Computed values

With PBEsol, we obtain for CdSnO3 (R3c) a volume of the conventional unit cell (hexagonal axes, 30 atoms) of 374.8 Å³.

With r²SCAN, we obtain for orthorhombic HfTiN2 (Pmmn) a volume of the unit cell of 84.70 Å³, a number of formula units Z of 2 and a volume per atom of 10.59 Å³.

Calculations on La2Zr2S7 (Fd-3m) with PBEsol yield a unit cell volume of 2117 Å³ and a number of formula units Z of 8.

Calculations on monoclinic CuIr15O36 (P2/m) with r²SCAN yield a unit-cell volume of 570.4 Å³ and a number of atoms in the cell of 52.

Calculations on IrCu2 (I4/mmm) with PBE yield a unit cell volume of 77.94 Å³ and a number of atoms in the cell of 6.

With HSE06, we obtain for cubic Y2CuAu (Fm-3m) a cell volume V of 357.3 Å³, a number of atoms in the cell of 16 and a volume per atom of 22.33 Å³.

With GFN1-xTB (tight binding), we obtain for fcc platinum a cell volume of 69.09 Å³ and a number of atoms in the cell of 4.

Calculations on 2H-tin(IV) sulfide (P-3m1) with PET-MAD-S 1.6+D3(BJ) (machine-learned potential) yield a volume of the conventional unit cell of 68.69 Å³ and a number of formula units Z of 1.

Calculations on trigonal Mn2FeRh3 (P-3m1) with r²SCAN yield a cell volume (Z = 1) of 82.62 Å³ and a volume per atom of 13.77 Å³.

Calculations on tetragonal Ti5Te4 (I4/m) with r²SCAN yield a volume of the unit cell (18 atoms) of 390.4 Å³ and a volume per atom of 21.69 Å³.

Calculations on tetragonal Ag2ZnZrTe4 (I-4) with N12 yield a volume of the unit cell of 505.9 Å³ and a number of atoms in the cell of 16.

Calculations on cubic CrAu3 (Pm-3m) with r²SCAN yield a cell volume of 68.37 Å³ and a number of atoms in the cell of 4.